Calculated properties

With r2SCAN+rVV10, we obtain for ε-NTi2 in P4_2/mnm a work of adhesion to sapphire(0001) (r2SCAN+rVV10) of 3.17 J/m2, an excess energy of the interface with α-alumina(0001) at the r²SCAN+rVV10 level of 2.06 J/m2 and a wetting ratio on sapphire(0001) (r2SCAN+rVV10) of 0.51.
With r2SCAN+rVV10, we obtain for a two-dimensional crystal of MnRhSe4 in P2/m (1 monolayer) an energy of cleavage of 0.5 J/m2.
Calculations on TiSnS4 in P3m1 with r2SCAN+D3(BJ) yield an enthalpy of formation of -1.1 eV per atom.
Calculations on As3Ca3Pt2 in Cmcm with r2SCAN yield a per-atom electron population of the occupied Pt(5d) states of 9.2, an occupied Pt 5d band center relative to the Fermi level of -3.30 eV, a per-atom electron population of the occupied As(4s) states of 1.7, an occupied As 4s band center relative to the Fermi level of -11.29 eV, a per-atom electron population of the occupied As(4p) states of 4.2 and an occupied As 4p band center relative to the Fermi level of -3.27 eV.
With SCAN+rVV10, we obtain for Ag2HgSSe3Si in Cm a calculated width of the largest electronic gap close to EF of 0.413 eV and a calculated energy of the lowest unoccupied state relative to the highest occupied state of 0.413 eV.
With PET-OMat-S (machine-learned potential), we obtain for Cu2PtTi in P4/mmm an enthalpy of formation of -0.3 eV per atom.
With r2SCAN, we obtain for AlMnS4Zn in Imma a Zn a-axis RMS displacement at 298 K of 0.102 angstrom, a u_rms(Zn) along b at 298 K of 0.094 angstrom, a root mean square atomic displacement (Zn, ∥ c, 298 K) of 0.095 angstrom, a Mn a-axis RMS displacement at 298 K of 0.090 angstrom, a u_rms(Mn) along b at 298 K of 0.093 angstrom and a root mean square atomic displacement (Mn, ∥ c, 298 K) of 0.082 angstrom.
With r2SCAN, we obtain for Al2Mg2Pd3 in R-3m an unscreened Drude ħω_p of 5.77 eV, a minimum principal-axis bare plasma energy ħω_p,min of 5.27 eV, a lowest plasmon energy of 15.65 eV, a localized surface plasmon resonance quality factor −ε1/ε2 at 633 nm of 1.2, a solar absorptance at zero transmittance of 30 % and a visible light transmittance of a 10 nm film of 37 %.